Calculations on selenium-site fluorine (F_Se) in monoclinic Sn₂TeSe₆ (C2/m, #12) (most favourable growth environment for this defect, position 4i, (x, y, z) = (0.17, 0, 0.09)) with r2SCAN+rVV10 with HSE06 band edges (remark: further charges may be stable) yield a formation energy with Fermi level at valence band top (charge +1) of 0.27 eV and a formation energy with Fermi level at valence band top (charge 0) of 0.86 eV.
With r²SCAN, we obtain for Ba2SrIrO6 (Fm-3m) a mean Bader basin volume (Ba) of 24.3 Å³, a mean Bader basin volume (Sr) of 14.6 Å³, a mean Bader basin volume (Ir) of 10.2 Å³ and a mean Bader basin volume (O) of 14.0 Å³.
With HSE06+D3(BJ), we obtain for trigonal Ga₃AlS₄F₄ (P3m1, #156) a volume of 19 Å³ per atom.
Calculations on hexagonal Pd₇B₃ (P6₃mc, #186) with r²SCAN yield a mean Bader charge (Pd) of -0.09 e and a mean Bader charge (B) of 0.21 e.
With r2SCAN+U+rVV10, we obtain for monoclinic MoY₂O₆ a lowest optical vibration of 93 cm⁻¹, a highest vibration at Γ, with the longitudinal shift of 881 cm⁻¹, a lowest polar vibration of 93 cm⁻¹ and a static birefringence of 1.002.
Calculations on rhombohedral Ga₄CdSb₄S (R3m, #160) with G0W0 with spin-orbit coupling yield a computed band gap of 0.5 eV.
Calculations on Na4CoO3 (Cc) with r2SCAN+U yield a Neel temperature of 5.7 K, a mean field temperature of 17 K, a Curie Weiss temperature of -5.6 K, a magnon bandwidth of 4.4 meV, a fastest magnon speed of 1.3 km/s and a slowest magnon speed of 0.29 km/s.
Calculations on a (010)-oriented surface of orthorhombic NbSi (Cmcm, #63) with r²SCAN yield a surface energy of 1.7 J/m².
With HSE06, we obtain for rhombohedral InNi₆ (R3̄, #148) (remark: doubtful: the cell isn't fully relaxed) a density of states within about 0.2 eV of the Fermi level of 0.387 states/eV per atom, a spin polarisation near the Fermi level of -36.51 % and a largest spin moment on one atom of 0.960 μB.
With r2SCAN with spin–orbit coupling, we obtain for holes in triclinic Bi₂S₆O₂₁ (P1̄, #2) (remark: The holes are so heavy that they may hop rather than move in bands, which the calculation assumes) a highest power factor over relaxation time (300 K) of 0.74 ×10¹⁰ W/(m K² s), a highest power factor over relaxation time (600 K) of 1.3 ×10¹⁰ W/(m K² s) and a highest power factor over relaxation time (900 K) of 1.6 ×10¹⁰ W/(m K² s).
With r²SCAN, we obtain for hexagonal Mg₂Eu (P6₃/mmc, #194) a permittivity at 633 nm (ε1) of -11 and a permittivity at 633 nm (ε2) of 9.5.
Calculations on orthorhombic MnCeBa₂O₅ (Imma, #74) with r2SCAN+U (remark: not an altermagnet) yield a spin polarisation of a current along its best direction of 0.00 %, a largest altermagnetic splitting of 0.00 eV and a mean altermagnetic splitting of 0.000 eV.
Calculations on Sn2ClF3 (P213) with r²SCAN yield an isochoric specific heat at 298 K of 0.416 J/(g K).
With r2SCAN+U, we obtain for monoclinic FeMgAgLaO₆ (Pc, #7) a field gradient Vzz (Ag) of -5.00 ×10²¹ V/m², a field gradient's asymmetry (Ag) of 0.30, a field gradient Vzz (La) of 14.7 ×10²¹ V/m², a field gradient's asymmetry (La) of 0.18, a quadrupole coupling size (La) of 73.4 MHz and a highest NQR line (La) of 15.7 MHz.
Calculations on trigonal PbRhCsH₆ (P3m1, #156) with r²SCAN yield a distance to the next valence band of 0.88 eV.
With r2SCAN with spin–orbit coupling, we obtain for mobile electrons in monoclinic ZnAs₂ (remark: The undoped crystal's own electrons and holes change the coefficient by 10 μV/K or more up to 10¹⁸ per cm³ at 600 K and up to 10¹⁹ at 900 K, and the second set's often at heavier doping and lower temperature too. Those values hang on the gap, and on giving electrons and holes the same relaxation time. r2SCAN usually makes a gap too narrow. HSE06 gives these bands a gap of 0.91 eV) a highest power factor over relaxation time (with a coefficient of at least 100 microvolt per K, 300 K) of 1.8 ×10¹⁰ W/(m K² s).
Calculations on orthorhombic Na₇O₂I₃ (Cmmm, #65) with r2SCAN+rVV10 yield a mean electron mass of 0.34 electron masses.
Calculations on triclinic C₄H₁₄F₄N₂O₂V (P1̄, #2) with r2SCAN+rVV10 yield an energy of formation of -1.0 eV per atom.
With PBEsol, we obtain for orthorhombic Pd₆Fe₂V (Fmmm, #69) (ε_[001] = -2%, uniaxial) (remark: doubtful) a net moment of 0.6 μB per atom.
Calculations on monoclinic Cs₂SiPo₃ (C2/m, #12) with r2SCAN+rVV10 yield an energy of formation of -0.6 eV per atom.
With HSE06 with spin–orbit coupling, we obtain for rhombohedral MgCu₂Se₂ (R3̄m, #166) a undoped Seebeck coefficient with scattering by density of states (900 K) of -696 μV/K.
With HSE06, we obtain for orthorhombic PbBa₃Te₄ (Pmmm, #47) a computed band gap of 2.2 eV.
With r2SCAN+rVV10, we obtain for tetragonal Ca₂Sr₂Sb₂O (I4/mmm, #139) a field gradient Vzz (O) of 1.85 ×10²¹ V/m², a field gradient's asymmetry (O) of 0.00, a quadrupole coupling size (O) of 1.15 MHz and a highest NQR line (O) of 0.344 MHz.
With r²SCAN, we obtain for tetragonal Pd₁₄TaMg (P4/mmm, #123) a states at Fermi level with spin-orbit coupling of 0.81 per eV per atom.
With r²SCAN, we obtain for a (010)-oriented surface of orthorhombic Pd₄LaSb (Cmmm, #65) (terminated by a half layer of LaSb, with Pd beneath) a surface energy of 1.1 J/m².
With r²SCAN, we obtain for monoclinic AuCuS₄ (P2/c, #13) a static permittivity of 20.
Calculations on hexagonal GaCuPdMg₃Y₃ (P6̄, #174) with r²SCAN yield a colour CIELAB (L*) of 84, a colour CIELAB (a*) of -6, a colour CIELAB (b*) of 5 and a colour CIELAB (C*) of 8.
With r²SCAN, we obtain for AuBe5-type Ni₅Zr a states at the Fermi level of 0.68 per eV per atom.
Calculations on Mn3CrTe4 (P-3m1) with r²SCAN yield a site moments (Cr) of -3.64 μB.
Calculations on Pd2AgZn (I4/mmm) with r²SCAN yield an energy of formation of -0.3 eV per atom.
Calculations on HfPd2Bi (P4/mmm) with r²SCAN yield an energy of formation of -0.6 eV per atom.
Calculations on tetragonal In₂Pt (I4/mcm, #140) with LDA (remark: doubtful: it includes the strain energy of another functional's geometry) yield an energy of formation of -0.4 eV per atom.